Calculated properties

PdNi3Al4 (space group P4/mmm) by optB88-vdW -> unit cell volume (Z = 1) 103.2 Å³, volume per atom 12.91 Å³
Be16Ge15CAs32 (space group P-4) by r2SCANh -> unit cell volume 1234 Å³, number of formula units Z 1
Pt14Te25 (space group P3) by optB86b-vdW -> unit cell volume (Z = 1) 954.7 Å³
BaCo2Sb2 (space group I4/mmm) by HSE06 (remark: doubtful: it relaxed to a cell whose proportions differ from the given one's by over 8%) -> unit cell volume 246.2 Å³, number of formula units Z 2
In2GaAlAs4 (space group Cm) by PBE -> unit cell volume 425.3 Å³, number of atoms in the cell 16
A-type Y2O3 (space group P-3m1) by PBEsol -> unit cell volume (5 atoms) 66.26 Å³, volume per atom 13.25 Å³
B7P2N3Sb2 (space group R3m) by HSE06 -> unit cell volume (hexagonal axes) 453.2 Å³, number of formula units Z 3
Mg6IrPd5 (space group Cmmm) by r2SCAN -> unit cell volume (24 atoms) 370.8 Å³
orthorhombic Cr7C3 by SCAN -> unit cell volume (Z = 4) 366.8 Å³, volume per atom 9.170 Å³
ordered Cd0.75Hg0.25O (space group Pm-3m) by rMS-RPBEl -> unit cell volume 111.5 Å³, number of atoms in the cell 8, volume per atom 13.94 Å³
Li2MgSnSe4 (space group I-4) by r2SCAN+rVV10 -> unit cell volume 406.4 Å³, number of formula units Z 2, volume per atom 25.40 Å³
bcc Fe by LAK -> unit cell volume (2 atoms) 25.18 Å³